DFT results

## Ce3Th4O14 (C2/m)
HSE06, with a core hole and no reference results
average O 1s binding energy (HSE06, core hole): 525.93 eV